DFT results

Q: What does r2SCAN give for Ta4IrRhNi16 in P-1?
A: The cell volume V is 263.4 Å³ and the number of formula units Z is 1.

Task: estimate the LDA result for AgLi2LaP2 in P-3m1.
Answer: unit-cell volume (6 atoms) 101.4 Å³ and volume per atom 16.90 Å³

Q: What does r2SCAN give for rock-salt ZnS?
A: The unit cell volume is 129.8 Å³ and the number of atoms in the cell is 8.

Q: What does r2SCAN+rVV10 give for SnTi2SiO8 in Cmm2?
A: The unit cell volume (24 atoms) is 241.4 Å³.